DFT results

r²SCAN with HSE06 band edges predicts that the point defect Y_Ba in GaBaF5 in No. 19 (growth conditions most conducive to defect formation) has a formation energy with Fermi level at valence band top (charge +1) of -4.59 eV, a formation energy with Fermi level at valence band top (charge 0) of 2.86 eV and a formation energy with Fermi level at valence band top (charge -1) of 9.33 eV. r²SCAN with HSE06 band edges gives F on O's site in CaPt3O6 in Cmmm (site 4j at 0 0.16 0.5, in the growth that favours it most) (remark: further charges may be stable) a formation energy with Fermi level at valence band top (charge +1) of 1.55 eV. r²SCAN with HSE06 band edges predicts that Si on Ga's site in chalcopyrite GaAlAs2 in I-42d (in the growth that favours it most) (remark: further charges may be stable) has a formation energy with Fermi level at valence band top (charge +1) of -0.53 eV, a formation energy with Fermi level at valence band top (charge 0) of 1.40 eV and a formation energy with Fermi level at valence band top (charge -1) of 3.30 eV. r²SCAN+rVV10 with HSE06 band edges gives the point defect Ti_W in 2H-WS2 in No. 194 (growth conditions most conducive to defect formation) a formation energy with Fermi level at valence band top (charge +1) of 1.69 eV, a formation energy with Fermi level at valence band top (charge 0) of 0.96 eV, a formation energy with Fermi level at valence band top (charge -1) of 1.30 eV and a formation energy with Fermi level at valence band top (charge -2) of 2.15 eV. r²SCAN+rVV10 with HSE06 band edges predicts that the point defect F_Se in ScSbSe3 in No. 160 (Wyckoff site 3a, (x, y, z) = (0, 0, 0.38), atomic chemical potentials minimizing the defect formation energy) has a formation energy with Fermi level at valence band top (charge +1) of 0.66 eV and a formation energy with Fermi level at valence band top (charge -1) of 2.16 eV. r²SCAN with HSE06 band edges predicts that the point defect V_Nb in NbMg2N3 in No. 15 (growth conditions most conducive to defect formation) (remark: further charges may be stable) has a formation energy with Fermi level at valence band top (charge +3) of 3.08 eV, a formation energy with Fermi level at valence band top (charge +2) of 4.78 eV, a formation energy with Fermi level at valence band top (charge +1) of 4.85 eV, a formation energy with Fermi level at valence band top (charge -2) of 10.41 eV, a formation energy with Fermi level at valence band top (charge -3) of 11.30 eV and a formation energy with Fermi level at valence band top (charge -4) of 12.58 eV. r²SCAN+rVV10 with HSE06 band edges predicts that In on Cd's site in Cd2ZnSe3 in Imm2 (in the growth that favours it most) has a formation energy with Fermi level at valence band top (charge +1) of -1.17 eV and a formation energy with Fermi level at valence band top (charge 0) of 0.52 eV. r²SCAN+rVV10 with HSE06 band edges predicts that the point defect Sb_Ge in chalcopyrite MgGeSb2 (growth conditions most conducive to defect formation) has a formation energy with Fermi level at valence band top (charge +1) of 0.10 eV, a formation energy with Fermi level at valence band top (charge 0) of 0.88 eV and a formation energy with Fermi level at valence band top (charge -1) of 1.71 eV. r²SCAN+rVV10 with HSE06 band edges gives the point defect Br_Se in In2TeSe4 in No. 87 (growth conditions most conducive to defect formation) a formation energy with Fermi level at valence band top (charge +1) of -0.01 eV, a formation energy with Fermi level at valence band top (charge -1) of 2.78 eV, a formation energy with Fermi level at valence band top (charge -2) of 5.06 eV and a formation energy with Fermi level at valence band top (charge -3) of 7.61 eV. r²SCAN+rVV10 with HSE06 band edges predicts that the point defect In_Cd in InCdAgS3 in No. 8 (growth conditions most conducive to defect formation) has a formation energy with Fermi level at valence band top (charge +1) of -0.40 eV and a formation energy with Fermi level at valence band top (charge 0) of 0.83 eV. r²SCAN+rVV10 with HSE06 band edges predicts that the point defect Cd_Zn in Zn2CdTe3 in No. 9 (Wyckoff site 4a, (x, y, z) = (0.0, 0.25, 0.5), atomic chemical potentials minimizing the defect formation energy) has a formation energy with Fermi level at valence band top (charge 0) of 0.05 eV. r²SCAN with HSE06 band edges predicts that the point defect Li_Mg in calcite-type MgCO3 (growth conditions most conducive to defect formation) (remark: further charges may be stable) has a formation energy with Fermi level at valence band top (charge 0) of 1.31 eV and a formation energy with Fermi level at valence band top (charge -1) of 3.18 eV. r²SCAN with HSE06 band edges gives the point defect V_Zn in ZnC2O4 in No. 14 (growth conditions most conducive to defect formation) (remark: further charges may be stable) a formation energy with Fermi level at valence band top (charge +2) of -1.19 eV, a formation energy with Fermi level at valence band top (charge 0) of 2.40 eV and a formation energy with Fermi level at valence band top (charge -2) of 7.70 eV. r²SCAN with HSE06 band edges gives Sn on Sb's site in AgNiSbS3 in P212121 (in the growth that favours it most) a formation energy with Fermi level at valence band top (charge -1) of 1.54 eV. r²SCAN with HSE06 band edges gives the point defect Li_i in α-Bi2O3 (growth conditions most conducive to defect formation) (remark: further charges may be stable) a formation energy with Fermi level at valence band top (charge +1) of -1.19 eV. r²SCAN with HSE06 band edges gives the point defect N_Si in Ir3Si5 in No. 14 (Wyckoff 4e, fractional coordinates (0.45, 0.22, 0.31), defect formation energy minimized over allowed chemical potentials) a formation energy with Fermi level at valence band top (charge -1) of 5.69 eV, a formation energy with Fermi level at valence band top (charge -2) of 6.89 eV and a formation energy with Fermi level at valence band top (charge -3) of 8.18 eV. r²SCAN+rVV10 with HSE06 band edges gives the point defect V_S in Ga2Cu2Te3S in No. 5 (growth conditions most conducive to defect formation) (remark: further charges may be stable) a formation energy with Fermi level at valence band top (charge -2) of 3.45 eV. r²SCAN with HSE06 band edges gives the point defect F_O in V2Zn4O9 in No. 4 (Wyckoff site 2a, (x, y, z) = (0.01, 0.18, 0.08), atomic chemical potentials minimizing the defect formation energy) a formation energy with Fermi level at valence band top (charge +1) of -2.13 eV and a formation energy with Fermi level at valence band top (charge 0) of 0.79 eV. r²SCAN with HSE06 band edges gives the point defect Co_Ti in Ti2Sr5N6 in No. 15 (growth conditions most conducive to defect formation) (remark: further charges may be stable) a formation energy with Fermi level at valence band top (charge +3) of 0.31 eV, a formation energy with Fermi level at valence band top (charge +2) of -0.30 eV, a formation energy with Fermi level at valence band top (charge +1) of 0.15 eV, a formation energy with Fermi level at valence band top (charge 0) of 1.05 eV, a formation energy with Fermi level at valence band top (charge -1) of 2.60 eV and a formation energy with Fermi level at valence band top (charge -2) of 4.81 eV. r²SCAN+rVV10 with HSE06 band edges gives C vacancy in C20H4F10O6 in P21/c (site 4e at 0.33 0.7 0.42, in the growth that favours it most) a formation energy with Fermi level at valence band top (charge 0) of -0.05 eV and a formation energy with Fermi level at valence band top (charge -1) of 3.45 eV. r²SCAN with HSE06 band edges gives the point defect Ru_i in anatase TiO2 in No. 141 (growth conditions most conducive to defect formation) (remark: further charges may be stable) a formation energy with Fermi level at valence band top (charge +3) of -5.70 eV, a formation energy with Fermi level at valence band top (charge +1) of 0.22 eV and a formation energy with Fermi level at valence band top (charge 0) of 3.33 eV. r²SCAN with HSE06 band edges gives the point defect V_Hg in HgMg4S5 in No. 160 (growth conditions most conducive to defect formation) (remark: further charges may be stable) a formation energy with Fermi level at valence band top (charge +2) of 1.01 eV, a formation energy with Fermi level at valence band top (charge 0) of 1.71 eV, a formation energy with Fermi level at valence band top (charge -1) of 2.54 eV and a formation energy with Fermi level at valence band top (charge -2) of 3.82 eV. r²SCAN with HSE06 band edges gives the point defect N_O in monoclinic NbInO4 (4g site at (0.29, 0.4, 0.06), under growth conditions most favorable to the defect) a formation energy with Fermi level at valence band top (charge +3) of -2.11 eV, a formation energy with Fermi level at valence band top (charge +2) of -0.95 eV, a formation energy with Fermi level at valence band top (charge 0) of 2.71 eV and a formation energy with Fermi level at valence band top (charge -1) of 4.84 eV. r²SCAN with HSE06 band edges gives the point defect Sn_In in InCuSeS in No. 9 (growth conditions most conducive to defect formation) (remark: further charges may be stable) a formation energy with Fermi level at valence band top (charge +1) of -0.23 eV. r²SCAN with HSE06 band edges gives the point defect N_S in CdCu2SiSe3S in No. 8 (growth conditions most conducive to defect formation) a formation energy with Fermi level at valence band top (charge 0) of 3.33 eV and a formation energy with Fermi level at valence band top (charge -1) of 3.42 eV. r²SCAN+rVV10 with HSE06 band edges gives the point defect Ge_Pd in PdGeO4 in No. 12 (in equilibrium with the host's decomposition products) a formation energy with Fermi level at valence band top (charge +1) of 0.49 eV and a formation energy with Fermi level at valence band top (charge 0) of 0.54 eV. r²SCAN with HSE06 band edges gives the point defect Si_Al in BaAl2P4O14 in No. 2 (growth conditions most conducive to defect formation) a formation energy with Fermi level at valence band top (charge +1) of -2.85 eV and a formation energy with Fermi level at valence band top (charge -1) of 9.74 eV. r²SCAN with HSE06 band edges predicts that Y on Ba's site in Ba3AlF9 in Pnma (site 4c at 0.17 0.25 0.54, in the growth that favours it most) (remark: further charges may be stable) has a formation energy with Fermi level at valence band top (charge +1) of -5.63 eV, a formation energy with Fermi level at valence band top (charge 0) of 2.41 eV, a formation energy with Fermi level at valence band top (charge -1) of 10.44 eV, a formation energy with Fermi level at valence band top (charge -2) of 18.81 eV and a formation energy with Fermi level at valence band top (charge -3) of 27.51 eV. r²SCAN+rVV10 with HSE06 band edges predicts that the point defect Mg_Al in Al3DyCl12 in No. 151 (Wyckoff site 3b, x = 0.93, y = 0.07, z = 5/6, optimal growth conditions for forming the defect) (remark: further charges may be stable) has a formation energy with Fermi level at valence band top (charge 0) of 1.46 eV and a formation energy with Fermi level at valence band top (charge -1) of 3.23 eV. r²SCAN with HSE06 band edges predicts that the point defect Mg_Al in defect chalcopyrite Al2HgSe4 (Wyckoff 2c, x = 0, y = 0.5, z = 0.25, in the chemical potential limit that most favors the defect) has a formation energy with Fermi level at valence band top (charge +3) of 0.96 eV, a formation energy with Fermi level at valence band top (charge +1) of 1.36 eV, a formation energy with Fermi level at valence band top (charge 0) of 1.17 eV and a formation energy with Fermi level at valence band top (charge -1) of 1.83 eV. r²SCAN+rVV10 with HSE06 band edges predicts that the point defect N_Te in AlMg2AgTe4 in No. 121 (growth conditions most conducive to defect formation) has a formation energy with Fermi level at valence band top (charge 0) of 4.07 eV and a formation energy with Fermi level at valence band top (charge -1) of 4.23 eV. r²SCAN with HSE06 band edges gives the point defect Zr_Y in γ-Y2Si2O7 (growth conditions most conducive to defect formation) a formation energy with Fermi level at valence band top (charge +1) of -3.72 eV, a formation energy with Fermi level at valence band top (charge 0) of 1.59 eV and a formation energy with Fermi level at valence band top (charge -1) of 8.08 eV.